Calculated properties

Task: estimate the DFT (r2SCAN) result for a neutral Se vacancy (next to 4 Cd) in Cd4HgS2Se3 (space group Cm) (30-atom cell).
Answer: mean outward shift of the defect site's first shell of neighbours -0.345 Å and largest shift of a host atom 0.681 Å

Task: estimate the r2SCAN+D3(BJ) result for a neutral Ti vacancy (site 2 of 2) in ZrTi4Se10 (space group P-3m1) (45-atom cell).
Answer: mean outward shift of the defect site's first shell of neighbours -0.095 Å and largest shift of a host atom 0.166 Å

Q: What does DFT (r2SCAN) give for a neutral indium-on-magnesium antisite (9-fold site) in SrMg$_5$In$_2$ (space group Immm, No. 71) (24-atom cell)?
A: The mean outward shift of the defect site's first shell of neighbours is 0.002 Å and the largest shift of a host atom is 0.042 Å.

Task: estimate the DFT (r2SCAN) result for a neutral chlorine vacancy (site 2 of 2) in Cs$_2$NiCl$_5$ (space group I4mm, No. 107) (32-atom cell).
Answer: mean outward shift of the defect site's first shell of neighbours 0.341 Å and largest shift of a host atom 0.384 Å

Task: estimate the DFT (r2SCAN) result for a neutral silicon-on-bismuth antisite in Sc$_5$Si$_2$Bi (space group Fmmm, No. 69) (32-atom cell).
Answer: mean outward shift of the defect site's first shell of neighbours -0.111 Å and largest shift of a host atom 0.124 Å

Q: What does DFT (r2SCAN) give for a neutral calcium vacancy in Ba$_2$CaAu (space group P4/mmm, No. 123) (32-atom cell)?
A: The mean outward shift of the defect site's first shell of neighbours is 0.015 Å and the largest shift of a host atom is 0.023 Å.

Q: What does DFT (r2SCAN) give for a neutral nitrogen vacancy in HfZrSnN (space group P-6m2, No. 187) (32-atom cell)?
A: The mean outward shift of the defect site's first shell of neighbours is 0.005 Å and the largest shift of a host atom is 0.027 Å.

Q: What does DFT (r2SCAN) give for a neutral gold vacancy (9-fold site) in Ca$_3$Au$_4$Ge$_2$ (space group C2/m, No. 12) (36-atom cell)?
A: The mean outward shift of the defect site's first shell of neighbours is -0.034 Å and the largest shift of a host atom is 0.126 Å.

Task: estimate the DFT (PBEsol) result for a neutral ruthenium-on-tantalum antisite in TaMnRuGa (space group F-43m, No. 216) (32-atom cell).
Answer: mean outward shift of the defect site's first shell of neighbours -0.039 Å and largest shift of a host atom 0.055 Å

Q: What does DFT (r2SCAN) give for a neutral rubidium-on-potassium antisite in RbKSn$_2$Bi$_2$ (space group P3m1, No. 156) (24-atom cell)?
A: The mean outward shift of the defect site's first shell of neighbours is 0.037 Å and the largest shift of a host atom is 0.088 Å.